DFT results

| formula | space group | functional | remark | net magnetic moment [μB per formula unit] |
|---|---|---|---|---|
| Ni2O(OH)2 | R-3m | r2SCAN+U+rVV10 | - | 0.00 |
| Fe7Ni | Pmmm | DFT-PBEsol | another spin order may be lower | 17.06 |
| Ca3Ga2As2Te2 | R-3m | r2SCAN+rVV10 | - | 0.00 |
| NbRhCo4 | F-43m | DFT (LDA) | - | 4.48 |